First-principles data

Formula & Space group & Case & Functional & Remark & Result \\
\hline
BiAsSe3 & P21/m & - & r²SCAN+rVV10 & elastically unstable & density 5.61 g/cm³ \\
La2NiTiO6 & P21/c & neutral O vacancy, site 4e at 0.25 0.72 0.46, O-rich & r²SCAN+U & - & change of net moment 0.0 μB \\
Pd6YAs4 & P-6m2 & - & r2SCAN & - & permittivity at 633 nm (ε1) -2.3; permittivity at 633 nm (ε2) 13 \\
ZrSc3Si8 & Pmm2 & - & r2SCAN & - & permittivity at 633 nm (ε1) 1.6; permittivity at 633 nm (ε2) 23 \\
Al4Au8Ca & I4/mmm & - & r2SCAN & - & reflectance (450 nm) 64 %; reflectance (550 nm) 68 %; reflectance (633 nm) 73 %; reflectance (650 nm) 75 % \\
Ni2NbTiSi4 & P4mm & - & r2SCAN & - & electrons per atom (filled shells, Si 3p) 2.9; band centre from the Fermi level (filled shells, Si 3p) -3.90 eV \\
ordered La2Ni2GeAs0.5P0.5 & Imm2 & +1.6% [010] uniaxial strain & r2SCAN & - & longest distance from P to its first shell of neighbours 2.319 Å; mean transverse strain -0.410 % \\
ordered In0.75Ga0.25P0.5Sb0.5 & Cm & - & PBEsol & - & shear modulus (Hill average) 26.86 GPa; Young's modulus (Hill average) 69.22 GPa; Poisson's ratio (Hill average) 0.288; Vickers hardness (empirical estimate) 4.056 GPa; longitudinal speed of sound in a polycrystal 4.131 km/s; transverse speed of sound in a polycrystal 2.252 km/s \\
PtSrSi2Ge & I4mm & - & HSE06 & - & density of states within about 0.4 eV of the Fermi level 0.249 states/eV per atom \\
TaSrAsO6 & P312 & - & r2SCAN & - & electron density of states mass 0.74 m_e; effective density of conduction states at 300 K 1.6e+19 per cm³; distance to the next conduction band 2.20 eV; hole mass 8.2 m_e; hole density of states mass 15 m_e; effective density of valence states at 300 K 1.4e+21 per cm³ \\
Ce3NaS6 & Cmc21 & - & r²SCAN shifted to the HSE06 gap & - & refractive index at 589 nm (along a) 3.18; refractive index at 589 nm (along b) 3.35; refractive index at 589 nm (along c) 3.00 \\
monolayer BiOCl stacked on monolayer antimonene & - & - & HSE06 with r²SCAN's spin-orbit shift & - & theoretical lower sheet's gap 1.47 eV; theoretical upper sheet's gap 3.51 eV \\
Pt2LaSrAs2 & P-3m1 & - & r2SCAN & - & states at Fermi level with spin-orbit coupling 0.24 per eV per atom \\
La4NiIr2 & C2/m & - & r2SCAN & - & elastic constant (C44) 19.3 GPa; elastic constant (C55) 13.1 GPa; elastic constant (C66) 15.1 GPa; elastic constant (C15) -9.9 GPa; elastic constant (C25) -0.1 GPa; elastic constant (C35) -2.8 GPa \\
ordered Zn0.75Hg0.25S0.25Se0.75 & Pm & - & Stillinger-Weber (force field) & - & lowest optical phonon at the zone centre (negative if imaginary) 62.84 cm⁻¹ \\
SnFeLaCaO6 & Pc & - & r²SCAN+U & - & energy above hull 30 meV/atom; density 6.01 g/cm³; formation energy with spin-orbit coupling -2.686 eV/atom \\